According to GGA-PBEsol, monoclinic Hg4 S2 Se1 Te1 (space group Cm, #8) has a lowest optical phonon at the zone centre (negative if imaginary) of -53.66 cm⁻¹.
At the r²SCAN level, tetragonal Ni8 Zn1 (space group I4/mmm, #139) shows a states at the Fermi level per eV per atom of its element (Ni 3d) of 1.12 and a states at the Fermi level per eV per atom of its element (Zn 3d) of 0.024.
At the r²SCAN level, rhombohedral Se2 Te5 Zn7 (space group R3m, #160) shows a lowest optical phonon at the zone centre (negative if imaginary) of 25.31 cm⁻¹.
According to r2SCAN+rVV10, monoclinic MnC6N2H4Br2 (space group P21, #4) has a magnetic moment of 0.0 μB/atom.
According to r²SCAN, Ba3Si2N4 (space group Imma) has a reflectance (450 nm) of 17 %, a reflectance (550 nm) of 13 %, a reflectance (633 nm) of 19 % and a reflectance (650 nm) of 19 %.
According to r2SCAN+U, monoclinic Ca1 O8 V4 (space group C2/m, #12) has a states at the Fermi level per eV per atom of its element (Ca 3d) of 0.011, a states at the Fermi level per eV per atom of its element (V 3d) of 0.54 and a states at the Fermi level per eV per atom of its element (O 2p) of 0.081.
At the HSE06 + spin-orbit coupling level, hole carriers in monoclinic B10 Ca1 La2 O19 (space group C2, #5) (remark: The holes are so heavy that they may hop rather than move in bands, which the calculation assumes) shows a highest power factor over relaxation time (300 K) of 3.8 ×10¹⁰ W/(m K² s), a highest power factor over relaxation time (600 K) of 5.0 ×10¹⁰ W/(m K² s) and a highest power factor over relaxation time (900 K) of 5.7 ×10¹⁰ W/(m K² s).
At the r2SCAN+rVV10 with HSE06 band edges level, Fm-3m Au(111) on Fm-3m BaTe(100) (remark: this method failed a lab check: a barrier's change between two metals on one substrate) shows an electron barrier of 0.816 eV and a hole barrier of 1.23 eV.
According to r2SCAN+rVV10, amorphous Ti0.56Hf0.44O2 (remark: a learned potential made the glass) has a density of 6.534 g/cm³, a Young's modulus of 140.475 GPa, a mean coordination of the cations of 6.041, a mean bond length of 2.023 Å and a formation energy of -3.490 eV/atom.
At the r2SCAN shifted to the HSE06 gap level, monoclinic Li2 Mn1 Np1 S4 (space group P2/m, #10) shows a refractive index at long wavelengths of 2.51, an electronic permittivity of 6.28, a refractive index at 589 nm of 3.09, a birefringence at long wavelengths of 0.242, a birefringence at 589 nm of 0.781 and an onset of direct absorption at 1 per μm of 2.05 eV.
According to r2SCAN+rVV10, tetragonal Ag1 Se5 Ta35 Te5 (space group P4, #75) has a mean surface energy of the equilibrium shape of 0.66 J/m², a share of the equilibrium shape on its main form of face of 76 %, a flatness of the equilibrium shape of 5.94, an elongation of the equilibrium shape of 1, a sphericity of the equilibrium shape of 0.56 and a formation energy of a 5 nm particle of -0.047 eV per atom.
According to r²SCAN, hexagonal Ga1 Ge1 Mn6 (space group P-6m2, #187) has an electrons per atom (filled shells, Ge 4s) of 1.5, a band centre from the Fermi level (filled shells, Ge 4s) of -9.56 eV, an electrons per atom (filled shells, Ge 4p) of 3.5 and a band centre from the Fermi level (filled shells, Ge 4p) of -4.05 eV.
At the GGA-PBEsol level, tetragonal B1 C1 Nb1 Zr1 (space group P4/mmm, #123) shows a density of 6.964 g/cm³, a mean distance to the nearest neighbour of 2.300 Å, a lattice constant a of 3.276 Å, a lattice constant c of 4.599 Å and a mean distance from the B site to its 6 nearest neighbours of 2.311 Å.
At the r²SCAN level, tetragonal Sc1 Ta1 Ti2 (space group P4/mmm, #123) shows a nearest neighbours (Ti–Ta) of 2.80 Å and a nearest neighbours (Sc–Ti) of 3.08 Å.
According to r2SCAN with HSE06 band edges, Al on Zr's site in CaZr(SO4)3 (space group R3c) (in the growth that favours it most) has a formation energy with Fermi level in mid gap of 0.91 eV.
According to r²SCAN, LiAuS (space group Fddd) has an electron Frohlich coupling of 0.553, an electron polaron binding of 21 meV, an electron polaron mass of 0.25 m_e, a hole Frohlich coupling of 1.06, a hole polaron binding of 41 meV and a mean longitudinal polar phonon of 38 meV.